Computed values

BeCd2ZnTe4 (R3m, no. 160) / r²SCAN+SOC / volume: 30.3 Å³/atom
magnesium hexafluorostannate (MgSnF6) (R-3, no. 148) / r2SCAN meta-GGA / volume: 13.2 Å³/atom